First-principles data

According to r2SCAN, a random alloy of TiCrGeC [P63/mmc] has an average magnitude of the local Ti spin moment (atomic spheres) of 0.07 μB and an average magnitude of the local Cr spin moment (atomic spheres) of 1.82 μB. According to r2SCAN, a random mixed crystal of GdYTi2O7 [Fd-3m, cubic] has an average magnitude of the local Gd spin moment (atomic spheres) of 6.83 μB.